Simulation summary

Crystal; Symmetry; Functional; Result
La2O2(CO3); Ama2; r²SCAN; "mean Bader charge on lanthanum atoms 2.18 e; mean Bader charge on carbon atoms 2.36 e; mean Bader charge on oxygen atoms -1.34 e"
Ni2S; Cmc21; r²SCAN; "mean Bader charge on nickel atoms 0.35 e; mean Bader charge on sulfur atoms -0.69 e"
CeGe2O6; C2/c; r²SCAN; "mean Bader charge on cerium atoms 2.47 e; mean Bader charge on germanium atoms 2.52 e; mean Bader charge on oxygen atoms -1.25 e"
AcBrF2; Cmcm; r²SCAN; "mean Bader charge on actinium atoms 2.42 e; mean Bader charge on bromine atoms -0.74 e; mean Bader charge on fluorine atoms -0.84 e"
C7H9NO2S; P1; r²SCAN+rVV10; "mean Bader charge on carbon atoms -0.05 e; mean Bader charge on hydrogen atoms 0.16 e; mean Bader charge on oxygen atoms -1.40 e; mean Bader charge on nitrogen atoms -1.46 e; mean Bader charge on sulfur atoms 3.22 e"
KAg3HfS4; P-43m; r²SCAN+rVV10; "mean Bader charge on potassium atoms 0.84 e; mean Bader charge on silver atoms 0.35 e; mean Bader charge on hafnium atoms 2.03 e; mean Bader charge on sulfur atoms -0.98 e"
PbBeSiO4; Cm; r²SCAN; "mean Bader charge on lead atoms 1.46 e; mean Bader charge on beryllium atoms 1.77 e; mean Bader charge on silicon atoms 3.32 e; mean Bader charge on oxygen atoms -1.64 e"
YRhPt2Si2; P-3m1; r²SCAN; "mean Bader charge on yttrium atoms 1.88 e; mean Bader charge on rhodium atoms -0.29 e; mean Bader charge on platinum atoms -1.87 e; mean Bader charge on silicon atoms 1.07 e"
C10H8CdCl2N2; C2/c; r²SCAN+rVV10; "mean Bader charge on nitrogen atoms -1.33 e; mean Bader charge on hydrogen atoms 0.10 e; mean Bader charge on cadmium atoms 1.24 e; mean Bader charge on carbon atoms 0.20 e; mean Bader charge on chlorine atoms -0.69 e"
Ca3LaAu4; Im-3m; r²SCAN; "mean Bader charge on calcium atoms 1.39 e; mean Bader charge on lanthanum atoms 1.47 e; mean Bader charge on gold atoms -1.41 e"
Th3AgC; Cmcm; r²SCAN; "mean Bader charge on thorium atoms 1.19 e; mean Bader charge on silver atoms -1.48 e; mean Bader charge on carbon atoms -2.10 e"
CaHg3Cl8; Cm; r²SCAN+rVV10; "mean Bader charge on calcium atoms 1.60 e; mean Bader charge on mercury atoms 0.93 e; mean Bader charge on chlorine atoms -0.55 e"
C17H11Cl2CuHgN5; P-1; r²SCAN+rVV10; "mean Bader charge on copper atoms 1.09 e; mean Bader charge on mercury atoms 0.83 e; mean Bader charge on carbon atoms 0.28 e; mean Bader charge on nitrogen atoms -1.33 e; mean Bader charge on hydrogen atoms 0.12 e; mean Bader charge on chlorine atoms -0.67 e"
La2Mg15Al2; R-3m; r²SCAN; "mean Bader charge on lanthanum atoms 1.13 e; mean Bader charge on magnesium atoms 0.97 e; mean Bader charge on aluminum atoms -1.72 e"
Sr2Pd6InSi; C2/m; r²SCAN; "mean Bader charge on strontium atoms 1.44 e; mean Bader charge on palladium atoms -0.67 e; mean Bader charge on indium atoms 0.31 e; mean Bader charge on silicon atoms 0.85 e"
LaBO3; Pnma; r²SCAN; "mean Bader charge on lanthanum atoms 2.26 e; mean Bader charge on boron atoms 2.39 e; mean Bader charge on oxygen atoms -1.55 e"